{"compound": "orthorhombic EuLaCo2Ge4 (europium lanthanum cobalt germanide)", "space_group": "Immm, #71", "method": "PBE+U", "remark": "another spin order may be lower", "magnetic moment [μB/formula unit]": 6.78}
{"compound": "tetragonal Zr-Cr-Al compound ZrCrAl6", "space_group": "P4/mmm, #123", "method": "r2SCAN", "magnetic moment [μB per formula unit]": 2.48}
{"compound": "monoclinic HgIn2Te2 (mercury indium telluride)", "space_group": "P21/m, #11", "method": "r²SCAN+rVV10", "magnetic moment per formula unit [μB]": 0.00}
{"compound": "trigonal Ti4Pb6Cs6Si2O21", "space_group": "P-31m, #162", "method": "r2SCAN", "magnetic moment per formula unit [μB]": 0.00}
{"compound": "hexagonal La-Sm-Al compound La2SmAl6", "space_group": "P6/mmm, #191", "method": "r2SCAN", "remark": "4f moments left out", "net moment [μB/formula unit]": 0.00}
{"compound": "orthorhombic Co-Pt-Mn compound Co2PtMn", "space_group": "Pmmm, #47", "method": "SOGGA", "remark": "not the ground state", "magnetic moment [μB per formula unit]": 3.33}
{"compound": "monoclinic AuCr2CoO4 (gold chromium cobalt oxide)", "space_group": "C2/m, #12", "method": "PBE", "remark": "another spin order may be lower", "net magnetic moment [μB per formula unit]": 8.0}
{"compound": "hexagonal Pu-Zn compound PuZn2", "space_group": "P6/mmm, #191", "method": "HSE06", "remark": "another spin order may be lower", "net magnetic moment per formula unit [μB]": 5.71}
{"compound": "triclinic Hg4CuAg8Ge3O16", "space_group": "P1, #1", "method": "r2SCAN", "remark": "the magnetic order is undecided", "magnetic moment [μB/formula unit]": 1.00}
{"compound": "CsCl-type PdMn", "method": "HISS", "remark": "not the ground state", "net moment [μB per formula unit]": 4.87}
{"compound": "monoclinic Sc3MgPtP5 (scandium magnesium platinum phosphide)", "space_group": "Cm, #8", "method": "r²SCAN+rVV10", "total magnetic moment [μB per formula unit]": 0.00}
{"compound": "anti-K2NiF4-type Sr4P2O", "method": "r²SCAN+rVV10", "magnetic moment [μB/formula unit]": 0.00}
{"compound": "orthorhombic Sr2V3O18Se5", "space_group": "Pnma, #62", "method": "B3LYP", "remark": "in its own antiferromagnetic order", "net moment per formula unit [μB]": 0.00}
{"compound": "orthorhombic Li-Mn-Pd compound LiMn2Pd3", "space_group": "Pmmm, #47", "method": "r2SCAN", "total magnetic moment per formula unit [μB]": 0.00}
{"compound": "tetragonal MoFeO4Cl", "space_group": "P4/nmm, #129", "method": "r2SCAN", "magnetic moment [μB/formula unit]": 0.00}
{"compound": "tetragonal Fe-Pt-Co compound Fe3Pt2Co3", "space_group": "P-4m2, #115", "method": "WC", "remark": "another spin order may be lower", "net magnetic moment [μB per formula unit]": 14.03}
{"compound": "rhombohedral Ca-Ag-Al compound Ca2Ag9Al8", "space_group": "R-3m, #166", "method": "r2SCAN", "magnetic moment per formula unit [μB]": 0.00}
{"compound": "tetragonal RhTaO4 (rhodium tantalum oxide)", "space_group": "I41md, #109", "method": "r2SCAN", "total magnetic moment [μB per formula unit]": 0.00}
{"compound": "orthorhombic SbBO3", "space_group": "Pna21, #33", "method": "LDA", "magnetic moment per formula unit [μB]": 0.00}
{"compound": "monoclinic CdCaSi2O6", "space_group": "C2/c, #15", "method": "r2SCAN", "total magnetic moment per formula unit [μB]": 0.00}
{"compound": "trigonal LiLaS2 (lithium lanthanum sulfide)", "space_group": "P3m1, #156", "method": "r²SCAN+rVV10", "total magnetic moment [μB per formula unit]": 0.00}
{"compound": "orthorhombic AgTe3 (silver telluride)", "space_group": "P21212, #18", "method": "r2SCAN", "net moment [μB per formula unit]": 0.00}
{"compound": "orthorhombic Sc-Cu-Al compound ScCuAl", "space_group": "Amm2, #38", "method": "r2SCAN", "net moment [μB per formula unit]": 0.00}
{"compound": "cubic Na6SrBr8 (sodium strontium bromide)", "space_group": "Fm-3m, #225", "method": "r²SCAN+rVV10", "total magnetic moment [μB/formula unit]": 0.00}